First-principles data

Mg5VO6 (space group P4/mmm)
functional: DFT (r2SCAN)
volume of the unit cell (12 atoms): 113.0 Å³

K3La3S3TeSe2 (space group Cm)
functional: N12
unit cell volume: 743.5 Å³
number of atoms in the cell: 24

SnCSi6 (space group P-42m)
functional: DFT-LDA
conventional cell volume (8 atoms): 145.2 Å³

YCdSn2 (space group Amm2)
functional: DFT (PBE)
unit-cell volume: 222.1 Å³
number of formula units Z: 2

FePtNi2 (space group Pmmm)
functional: DFT (PBEsol)
conventional cell volume: 47.99 Å³
number of formula units Z: 1
volume per atom: 12.00 Å³

CaMg3 (space group Fm-3m)
functional: DFT-LDA
unit cell volume (Z = 4): 388.2 Å³

Sr2PdIn3 (space group Cm)
functional: DFT (PBEsol)
cell volume V (12 atoms): 320.8 Å³

TeSe2 (space group C2)
functional: r²SCAN+D3(BJ)
volume of the conventional unit cell (6 atoms): 173.1 Å³

Ca4Mn5CuNi2As8 (space group Fmm2)
functional: DFT (r2SCAN)
volume of the conventional unit cell (80 atoms): 1513 Å³
volume per atom: 18.91 Å³

zircon (ZrSiO4)
functional: r²SCAN+rVV10
unit cell volume: 261.1 Å³
number of formula units Z: 4

zinc-blende GaAs
functional: MACE-MPA-0 (machine-learned potential)
unit cell volume: 189.0 Å³
number of atoms in the cell: 8
volume per atom: 23.63 Å³

C49 ZrSi2
functional: DFT (PBEsol)
unit cell volume (12 atoms): 195.7 Å³
volume per atom: 16.31 Å³

Ca2SnPBr3 (space group P4/mmm)
functional: DFT (PBEsol)
conventional cell volume (Z = 1): 200.0 Å³

Ga4BP4Sb (space group R3m)
functional: DFT (r2SCAN)
cell volume V (hexagonal axes, Z = 3): 602.8 Å³

BeMn3Se4 (space group R3m)
functional: DFT (r2SCAN)
remark: not the ground state
volume of the unit cell (hexagonal axes): 567.3 Å³
number of atoms in the cell: 24

Hf (space group P6/mmm)
functional: DFT (r2SCAN)
volume of the unit cell (3 atoms): 66.18 Å³

Zn2Mg2SeTe3 (space group R3m)
functional: PET-MAD-S 1.6 (machine-learned potential)
volume of the unit cell (hexagonal axes, 24 atoms): 701.9 Å³

alpha-TeO2
functional: SevenNet-0 (machine-learned potential)
cell volume V (Z = 4): 189.9 Å³

LiCuF2 (space group P4/mmm)
functional: DFT (PBEsol)
volume of the conventional unit cell: 41.28 Å³
number of formula units Z: 1

Cu2SiSe3 (space group Cc)
functional: OFR2
cell volume (24 atoms): 488.0 Å³

Cu2ZnSnSe4 (space group I-42m)
functional: DFT (PBEsol)
conventional cell volume: 363.5 Å³
number of formula units Z: 2

In3GaPAs3 (space group Pm)
functional: DFT (PBEsol)
unit-cell volume: 417.1 Å³
number of formula units Z: 2

Zr2TaC3 (space group P-3m1)
functional: PET-OMat-S (machine-learned potential)
unit cell volume (6 atoms): 74.16 Å³

Na4BaGdSi8 (space group Ima2)
functional: PBE+U
unit cell volume (56 atoms): 1358 Å³